First-principles data

Q: What does LDA give for 1T-CrTe2 (space group P-3m1)?
A: The unit cell volume (3 atoms) is 69.59 Å³.